With r2SCAN+U, we obtain for Ca2ZnMnO5 [Cmc21] a conventional cell volume (Z = 4) of 418.3 Å³. Calculations on orthorhombic Ag2 S1 Se2 Sn1 [Cmc2_1] with HSE06+D3 yield a unit-cell volume (Z = 4) of 610.3 Å³ and a volume per atom of 25.43 Å³. Calculations on monoclinic As1 Ga2 Mg4 N8 P1 [Pm] with r2SCAN+D4+SOC yield a unit-cell volume of 180.2 Å³ and a number of formula units Z of 1. With rev-vdW-DF2, we obtain for monoclinic ErCl3 (erbium chloride) [C2/m] a cell volume V of 468.8 Å³ and a number of formula units Z of 4.